Computed values

With r2SCAN+rVV10, we obtain for Li₂HfI₆ (No. 148) a Bader volume averaged over Li sites of 4.1 Å3, a Bader volume averaged over Hf sites of 14.0 Å3 and a Bader volume averaged over I sites of 47.0 Å3.
Calculations on Ni₇Cu (No. 225) with r2SCAN meta-GGA yield a net spin moment of 0.58 Bohr magnetons per atom.
Calculations on the InAs(110) (F4̄3m)/Cu₂O(110) (Pn3̄m) interface with r2SCAN+rVV10 yield a minimum atom–atom distance between film and substrate of 2.28 Å.
With r2SCAN meta-GGA, we obtain for Sc₄Fe (No. 87) a D(E) averaged from about 0.2 eV below to about 0.2 eV above EF of 0.855 states/eV per atom.
Calculations on Ag₃GeF₇ (No. 8) with r2SCAN + spin-orbit coupling (remark: The undoped crystal's own electrons and holes change the coefficient by 10 μV/K or more up to 10¹⁹ per cm³ at 900 K, and the second set's often at heavier doping and lower temperature too. Those values hang on the gap, and on giving electrons and holes the same relaxation time. r2SCAN usually makes a gap too narrow. HSE06 gives these bands a gap of 2.51 eV; The holes are so heavy that they may hop rather than move in bands, which the calculation assumes) yield an intrinsic Seebeck coefficient at 900 K of -616 μV K⁻¹.
Calculations on C₁₆H₁₂ClFO₃S (No. 2) with r2SCAN+rVV10 yield an electron mass 12° off the [101̄] direction of 9.3 m0, an electron effective mass at 9° from the normal to the ac plane of 12 m0 and an electron mass 4° off the [101] direction of 27 m0.
With r2SCAN+rVV10, we obtain for CCPSe (CuCrP₂Se₆) (No. 5) (remark: At 298 K the displacement of Cu is too large for harmonic theory to hold) a Cu phonon band center of 33 1/cm, a Cr phonon band center of 216 1/cm, a P phonon band center of 372 1/cm and a Se phonon band center of 141 1/cm.
Calculations on Sr2InNbO6 (P21/c) with r2SCAN meta-GGA yield a single-crystal elastic constant C44 of 86.5 GPa, a single-crystal elastic constant C55 of 80.7 GPa, a single-crystal elastic constant C66 of 77.5 GPa, a single-crystal elastic constant C15 of 0.8 GPa, a single-crystal elastic constant C25 of -3.1 GPa and a single-crystal elastic constant C35 of 3.8 GPa.
With r2SCAN meta-GGA, we obtain for Y₂AlSiC (No. 11) a C-site Vzz of 0.59 ×10²¹ V/m² and a C-site field-gradient asymmetry parameter of 0.06.
With r2SCAN+rVV10, we obtain for amorphous Hf83Al17 oxynitride with 5% N (remark: a learned potential made the glass; this method failed its lab check; its conductivities tend to be low) a harmonic Allen-Feldman heat conductivity at room temperature of 0.847 W/(m·K) and a thermal diffusivity κ/(ρc) at room temperature of 0.331 mm²/s.
With r2SCAN+U, we obtain for Mn₃Ti(PO₄)₄ (No. 6) a net spin moment of 0.21 Bohr magnetons per atom.
With r2SCAN meta-GGA, we obtain for Sr2NiRh4As3 (P-4m2) a magnetisation μ0M of 0.064 T and a spin polarisation at the Fermi level of 8 %.
Calculations on BaSr₁₀Ca₆ (No. 162) with r2SCAN meta-GGA yield a net spin moment of 0.06 Bohr magnetons per atom.
Calculations on the Tm₆ReO₁₂ (213̄4) surface (No. 148) (terminated by O (out of Tm₆ReO₁₂) over Tm₆ReO₁₁ (out of Tm₆ReO₁₂) and Tm₆ReO₁₂) with r2SCAN meta-GGA yield a specific surface energy of 1.42 J m⁻².
With HSE06 hybrid DFT, we obtain for ordered Zr₀.₅Ti₂.₅C₂ (No. 156) a D(E) averaged from about 0.2 eV below to about 0.2 eV above EF of 0.213 states/eV per atom.
With r2SCAN meta-GGA, we obtain for Gd₅C₆Cl₃ (No. 12) a Bader volume averaged over Gd sites of 16.6 Å3, a Bader volume averaged over C sites of 14.2 Å3 and a Bader volume averaged over Cl sites of 30.2 Å3.
With r2SCAN + spin-orbit coupling, we obtain for Cr₂Co₂₁B₆ (No. 225) a spin magnetization μ₀M of 0.99 T.
Calculations on the (001) surface of K2MnV2O7 (P-421m) (ending in 2 K over 2 O) with r2SCAN+U yield an isotropic surface stress f (tensile positive) of -0.4 N/m.
Calculations on Y₄ScS₅ (No. 139) with r2SCAN meta-GGA yield a bare conduction-electron plasma energy Ep of 6.31 eV, a minimum unscreened ħω_p over polarizations of 6.12 eV, an energy of the lowest-lying plasmon of 3.02 eV, a width of the transparent region above the plasmon frequency of 0.00 eV, a plasmonic figure of merit −ε′/ε″ at 633 nm of 3.5 and a solar absorptivity of the opaque material of 22 %.
Calculations on Co₄Ga₃Sn (No. 166) with r2SCAN meta-GGA yield a mean atomic volume of 12.6 Å3/atom.
Calculations on C10H10Br8N2Sn (P-1) with r2SCAN+rVV10 shifted to the HSE06 gap yield a refractive index at 589 nm for light polarized at 32° to a of 1.81, a n (λ = 589 nm, E at 57° to b) of 1.99 and a n (λ = 589 nm, E at 35° to b) of 2.09.
With HSE06 hybrid DFT, we obtain for the (100) surface of CaPtGe (Imm2) (6.5 Å film) a calculated band gap of 0.00 eV.
Calculations on ordered In₀.₇₅Al₀.₂₅N (No. 8) with r2SCAN shifted to the HSE06 gap yield a calculated offset of the absorption onset above the band gap of 0.08 eV, an E_onset (direct absorption, α = 10/μm) of 2.67 eV, an optical absorption coefficient for vertical transitions at a wavelength of 589 nm of 7.1 per μm and an ideal solar cell efficiency for a 0.5 μm thick absorber with direct absorption only of 30.4 %.
With r2SCAN meta-GGA, we obtain for YCoSn₂ (No. 2) an electronic density of states N(EF) with SO coupling of 0.30 per eV per atom.
Calculations on Cd4ZnO5 (Cmc21) (temperature: 300) with PET-OMAD, anharmonic (SCPH), static frequency at 300 K, on a structure that the potential relaxed and DFT didn't yield a static frequency of the lowest Γ-point optical phonon at room temperature from SCPH with a machine-learned potential of 56 1/cm.
Calculations on C2H6NO4RbS2 (P21/c) with r2SCAN+rVV10 yield an electron band mass of 0.61 m0.
Calculations on the TaIrGe (2 1 0) surface (No. 62) with r2SCAN meta-GGA yield a work function φ of 4.61 eV.
Calculations on CoRh₄CuGa₂ (No. 123) with r2SCAN meta-GGA yield a magnetisation μ0M of 0.41 T and a spin polarisation at the Fermi level of -17 %.
Calculations on the ordered In₀.₇₅Al₀.₂₅Sb (2 1 0) surface (No. 215) (terminated by Sb over 2 In, from the bulk band edges) with r2SCAN+rVV10 yield a surface electron affinity (EA) of 3.86 eV.
With r2SCAN meta-GGA, we obtain for the MgTi₄InN₂ (112̄0) surface (No. 187) (6.1 Å film) a D(E) averaged from about 0.2 eV below to about 0.2 eV above EF of 0.691 states/eV per atom.
Calculations on Ti₂CrPd (No. 123) with r2SCAN meta-GGA yield a Curie point Tc of 460 K, a molecular-field ordering temperature of 681 K, an asymptotic Curie temperature of 681 K and a spin wave (SW) bandwidth WSW of 429 meV.
Calculations on the BiScSe₃ (1 0 2̄) surface (No. 11) (terminated by Se over BiSe, Sc and Se) with r2SCAN+rVV10 yield a specific surface energy of 0.45 J m⁻².